DFT results

[r2SCAN] CaAgGa intermetallic (P-6m2, #187): average Bader volume of Ca = 14.2 Å^3, average Bader volume of Ag = 27.2 Å^3, average Bader volume of Ga = 25.2 Å^3
[r2SCAN] Cu5Au5Zn2 (C2/m): average Bader volume of Cu = 11.6 Å^3, average Bader volume of Au = 18.5 Å^3, average Bader volume of Zn = 11.3 Å^3
[r2SCAN] Ca4MgCu intermetallic (F-43m, #216): average Bader volume of Ca = 21.0 Å^3, average Bader volume of Mg = 55.0 Å^3, average Bader volume of Cu = 54.2 Å^3
[r2SCAN] ZrIr4Sn6 intermetallic (I-42m, #121): average Bader volume of Zr = 16.9 Å^3, average Bader volume of Ir = 23.0 Å^3, average Bader volume of Sn = 20.5 Å^3
[r2SCAN] Sr3Mg3Ag2 intermetallic (Pnma, #62): average Bader volume of Sr = 24.2 Å^3, average Bader volume of Mg = 24.4 Å^3, average Bader volume of Ag = 50.2 Å^3
[r2SCAN] Hf4SiN3 (P63/mmc): average Bader volume of Hf = 12.1 Å^3, average Bader volume of Si = 21.1 Å^3, average Bader volume of N = 12.0 Å^3
[r2SCAN] BiP5O14 (Pnma): average Bader volume of Bi = 16.3 Å^3, average Bader volume of P = 2.9 Å^3, average Bader volume of O = 16.0 Å^3
[r2SCAN] YRuSi2 (Pnma): average Bader volume of Y = 15.0 Å^3, average Bader volume of Ru = 19.9 Å^3, average Bader volume of Si = 17.2 Å^3
[r2SCAN] Pd4CuBi intermetallic (C2/m, #12): average Bader volume of Pd = 16.4 Å^3, average Bader volume of Cu = 12.3 Å^3, average Bader volume of Bi = 18.1 Å^3
[r2SCAN] BaPt2Ga2 intermetallic (P21/c, #14): average Bader volume of Ba = 27.4 Å^3, average Bader volume of Pt = 26.6 Å^3, average Bader volume of Ga = 17.0 Å^3
[r2SCAN] BaTa(PO4)2 (C2/m): average Bader volume of Ba = 25.3 Å^3, average Bader volume of Ta = 10.8 Å^3, average Bader volume of P = 2.8 Å^3, average Bader volume of O = 16.2 Å^3
[r2SCAN] YMg4Zn2 intermetallic (P42/mnm, #136): average Bader volume of Y = 19.8 Å^3, average Bader volume of Mg = 9.0 Å^3, average Bader volume of Zn = 44.7 Å^3
[r2SCAN+rVV10] C30H18CuN2O8Re2S10 (P-1, #2): average Bader volume of N = 12.6 Å^3, average Bader volume of H = 5.8 Å^3, average Bader volume of Cu = 14.6 Å^3, average Bader volume of Re = 11.7 Å^3, average Bader volume of C = 10.6 Å^3, average Bader volume of O = 17.9 Å^3
[r2SCAN] YRu6As4 (yttrium ruthenium arsenide) (P-6m2, #187): average Bader volume of Y = 14.3 Å^3, average Bader volume of Ru = 15.7 Å^3, average Bader volume of As = 15.0 Å^3
[r2SCAN] ScFe2C2 (scandium iron carbide) (Fddd, #70): average Bader volume of Sc = 10.2 Å^3, average Bader volume of Fe = 9.7 Å^3, average Bader volume of C = 10.9 Å^3
[r2SCAN+rVV10] C14H10O10 (P-1, #2): average Bader volume of C = 8.1 Å^3, average Bader volume of H = 2.6 Å^3, average Bader volume of O = 15.6 Å^3